crystal  symmetry  functional  result
V4SnSiC2  P-6m2  DFT (r2SCAN)  N(E_F) with SOC 0.63 per eV per atom
Ag6Au2In  C2/c, #15  DFT (r2SCAN)  N(E_F) with SOC 0.25 per eV per atom
La2NbPt3Si4  P-4m2  DFT (r2SCAN)  N(E_F) with SOC 0.38 per eV per atom; E_coh (SOC) 5.87 eV per atom
NiPd2Pt  P4mm, #99  DFT (r2SCAN)  N(E_F) with SOC 0.76 per eV per atom
YAuSi  Immm, #71  DFT (r2SCAN)  N(E_F) with SOC 0.39 per eV per atom
BaPtGe2Si  I4mm, #107  DFT (r2SCAN)  N(E_F) with SOC 0.32 per eV per atom
Sr8InBi5  I-4  r²SCAN+rVV10  N(E_F) with SOC 0.32 per eV per atom
HfRuPdGa  I-4m2  DFT (r2SCAN)  N(E_F) with SOC 0.25 per eV per atom
Mn2Pd5Au5  C2/m, #12  DFT (r2SCAN)  N(E_F) with SOC 0.30 per eV per atom
NaAmTiO4  P2_1/m, #11  DFT (r2SCAN)  N(E_F) with SOC 0.21 per eV per atom
Tl2Zr3S6  C2/m, #12  DFT (r2SCAN)  N(E_F) with SOC 0.39 per eV per atom
Zr3NiPt2Al3  P-62m, #189  DFT (r2SCAN)  N(E_F) with SOC 0.25 per eV per atom; E_coh (SOC) 5.70 eV per atom